DFT results

1. Y2AsO (R-3m): r2SCAN electric field gradient (EFG) V<sub>zz</sub> at yttrium nuclei 3.22 ×10²¹ V/m², asymmetry parameter of the electric field gradient at Y 0.00, electric field gradient (EFG) V<sub>zz</sub> at arsenic nuclei 4.68 ×10²¹ V/m², asymmetry parameter of the electric field gradient at As 0.00, abs(C<sub>Q</sub>) for As 35.2 MHz, highest As NQR frequency 17.6 MHz
2. La<sub>3</sub>AlO (Cmcm): HSE06 calculated band gap 0.0 eV
3. Sc3PdPt2 (P4/mmm): r2SCAN volume 18 A^3/atom
4. LiTa3O8 (C2/c): r2SCAN elastic constant C<sub>11</sub> 202 GPa, elastic constant C<sub>12</sub> 81.7 GPa, elastic constant C<sub>13</sub> 83.1 GPa, elastic constant C<sub>22</sub> 195 GPa, elastic constant C<sub>23</sub> 65.6 GPa, elastic constant C<sub>33</sub> 228 GPa
5. ScNi<sub>2</sub>Si<sub>2</sub> (I4/mmm): r2SCAN shear modulus G 68 GPa, elastic modulus (E) 178 GPa
6. P4/mmm MnPt(110) contact on R-3m RbHoSe<sub>2</sub>(10-14), coincidence cell 2: r2SCAN+rVV10 with HSE06 band edges (remark: this method failed a lab check: a barrier's change between two metals on one substrate; 4f levels left out) n-SBH 0.923 eV, p-SBH 1.64 eV
7. Zr<sub>6</sub>Cu<sub>5</sub>Zn (Immm): r2SCAN minimum Zr–Cu interatomic distance 2.79 angstrom, minimum Zr–Zn interatomic distance 2.85 angstrom
8. Ti<sub>5</sub>FeZn<sub>4</sub> (P4/mmm): PBEsol (remark: without LO-TO splitting) ω<sub>max</sub>(Γ) 296 cm⁻¹
9. PtCuZn (P3m1): r2SCAN optical absorption per unit volume of a small spherical particle in water between 400 and 700 nm 20 μm²/μm³, optical absorption per unit volume of a small spherical particle in water between 700 and 1350 nm 5.7 μm²/μm³
10. Ag<sub>2</sub>FeSn<sub>3</sub>Se<sub>8</sub> (R-3m): r2SCAN electronic density of states at the Fermi level N(E<sub>F</sub>) 0.082 per eV per atom
11. Nb<sub>4</sub>SiC<sub>2</sub> (Cmcm): r2SCAN crystallographic density D<sub>x</sub> 7.37 g cm⁻³, energy above the lowest-energy combination of other phases 53 meV atom⁻¹, crystal binding energy relative to isolated atoms 7.18 eV atom⁻¹, total density of states (TDOS) at E<sub>F</sub> 0.36 per eV per atom
12. Zr2Se (P4/nmm): r2SCAN 300 K lattice-scattering resistivity in the basal plane 58.81 μΩ·cm, phonon-limited resistivity along the c axis at 300 K 212.9 μΩ·cm, electron-phonon mass enhancement parameter λ 0.675, electronic mean free path at T = 300 K 4.706 nm
13. MgAg<sub>2</sub>Ga<sub>6</sub> (P6/mmm): r2SCAN optical absorption per unit volume of a small spherical particle in water between 400 and 700 nm 6.4 μm²/μm³, optical absorption per unit volume of a small spherical particle in water between 700 and 1350 nm 1.1 μm²/μm³
14. Cl4F2Rb2Ru (C2/m): r2SCAN+rVV10 volume 24 A^3/atom
15. FeIr<sub>3</sub> (Pmmm): r2SCAN magnitude of m<sub>s</sub>(Fe) with SOC 3.10 μ_B
16. amorphous In16Se73S11: r2SCAN+rVV10 (remark: a learned potential made the glass) dens. 4.551 g cm⁻³, elastic modulus (E) 18.778 GPa, mean coordination number (MCN) 2.692, average bond length 2.526 angstrom, formation energy -0.150 eV atom⁻¹